rhombohedral magnesium sulfide (MgS) (R3m, rhombohedral) by r²SCAN → refractive index for light polarized perpendicular to the c axis 1.937, refractive index n_c (E ∥ c) 1.944 [experiment: MgS (B1, Fm-3m): refractive index = 2.271 (at 589 nm); MgS (Fm-3m): refractive index = 2.271 (at 589 nm, 298 K)]
Be2GeSiAs4 (I-4) by r²SCAN → refractive index for light polarized perpendicular to the c axis 3.224, refractive index n_c (E ∥ c) 3.224